DFT results

TaNi4Pb in Cmcm, #63 by DFT (r2SCAN) -> unit cell volume (Z = 4) 371.0 Å³
MgZr2 in R-3m by DFT (r2SCAN) -> volume of the conventional unit cell (hexagonal axes, 9 atoms) 211.7 Å³
BaSrBi3Sb3 in P-4m2, #115 by MACE-MPA-0 (machine-learned potential) -> cell volume V (Z = 1) 257.6 Å³, volume per atom 32.20 Å³
Pt3Mg2In in P4/mmm, #123 by DFT (r2SCAN) -> volume of the unit cell (6 atoms) 97.90 Å³